Computed values

crystal; symmetry; method; result
RuO2; P42/mnm; r2SCAN+SOC; "conventional cell volume 62.39 Å³; number of formula units Z 2"
Ga2GeTe4; I-42m, No. 121; r2SCAN+rVV10; unit-cell volume (Z = 2) 456.1 Å³
NpFeC2; Amm2; r²SCAN; "unit cell volume 100.7 Å³; number of atoms in the cell 8"
ordered Si0.5Ge0.25Sn0.25; P3m1, No. 156; r²SCAN; "unit cell volume 191.6 Å³; number of atoms in the cell 8"
Ti5Ga2N; I4/mmm, No. 139; r²SCAN; "cell volume V 232.5 Å³; number of atoms in the cell 16; volume per atom 14.53 Å³"
Al4S4TeSe; Imm2, No. 44; r²SCAN; "volume of the conventional unit cell 503.5 Å³; number of formula units Z 2; volume per atom 25.18 Å³"
MgHg2Be2Te5; I-4m2, No. 119; HSE; conventional cell volume (Z = 2) 587.8 Å³
RbSn3Sb3; P3m1, No. 156; HSE; "unit cell volume (Z = 1) 250.4 Å³; volume per atom 35.77 Å³"
Ag2AuTlTiSe4; P-42m; TPSS; "unit cell volume (9 atoms) 261.1 Å³; volume per atom 29.01 Å³"
CuGaSe2; P3m1, No. 156; GGA-PBEsol; "volume of the conventional unit cell 86.68 Å³; number of formula units Z 1; volume per atom 21.67 Å³"
wurtzite CdSe; -; PET-MAD-S 1.6 (machine-learned potential); unit cell volume (Z = 2) 115.4 Å³
WMo3N4; Fmm2, No. 42; PET-MAD-S 1.6 (machine-learned potential); "volume of the unit cell 323.0 Å³; number of formula units Z 4"
CsVO3; Pbcm, No. 57; r2SCAN+rVV10; "volume of the conventional unit cell (Z = 4) 373.0 Å³; volume per atom 18.65 Å³"
Ca2ICl3; Cm; PET-MAD-S 1.6+D3(BJ) (machine-learned potential); "conventional cell volume 752.3 Å³; number of atoms in the cell 24; volume per atom 31.35 Å³"
K4Cl3F; Pm-3m, No. 221; GGA-PBE; cell volume V (8 atoms) 240.9 Å³
Sn2GePb9; P3m1, No. 156; rMS-RPBEl; "unit cell volume 474.2 Å³; number of formula units Z 1"
AgTaWMo; Pmmm, No. 47; HSE; unit cell volume (Z = 1) 65.91 Å³
CrSn2O6; P42/mnm; MACE-MPA-0 (machine-learned potential); "unit cell volume 209.9 Å³; number of atoms in the cell 18"
ZnAl2SnN4; I-42m; r²SCAN; cell volume V (16 atoms) 189.1 Å³
Cs3TlMn2Br9; P-3m1; r2SCAN+U+rVV10; "cell volume V (15 atoms) 497.8 Å³; volume per atom 33.19 Å³"
LiPaN2; I41/amd, No. 141; r²SCAN; "unit cell volume 222.7 Å³; number of atoms in the cell 16"
Ba5Sn2Sb6; Pbam, No. 55; r2SCAN+rVV10; "unit cell volume 1001 Å³; number of atoms in the cell 26"
ordered Ge0.125Si0.875; Amm2, No. 38; r²SCAN; "unit cell volume (16 atoms) 326.4 Å³; volume per atom 20.40 Å³"
Sr4P6N12S; I-43m; r²SCAN; "volume of the conventional unit cell 691.8 Å³; number of formula units Z 2; volume per atom 15.04 Å³"
In5GaN6; P2/m, No. 10; r²SCAN; "cell volume 145.2 Å³; number of formula units Z 1; volume per atom 12.10 Å³"
NaFeS2; C2/m, No. 12; r2SCAN+rVV10; cell volume V (Z = 4) 350.7 Å³
Sr3Zn6Sn3PbGe2; Fmm2, No. 42; GGA-PBEsol; "cell volume (Z = 4) 1383 Å³; volume per atom 23.05 Å³"
ErSi; Cmcm, No. 63; r2SCAN+D4; unit-cell volume (8 atoms) 165.4 Å³
Cs2SnBr4Cl2; I4/mmm, No. 139; GGA-PBEsol; "cell volume V (Z = 2) 608.7 Å³; volume per atom 33.82 Å³"
BaSrCu3AmO7; Pmm2, No. 25; r2SCAN+U; "volume of the conventional unit cell (Z = 1) 171.0 Å³; volume per atom 13.15 Å³"
ThPt5Ge; R-3m, No. 166; r²SCAN; "volume of the unit cell (hexagonal axes) 748.9 Å³; number of formula units Z 6; volume per atom 17.83 Å³"
Sb2O3; P63; GGA-PBE; "unit cell volume 563.0 Å³; number of formula units Z 4"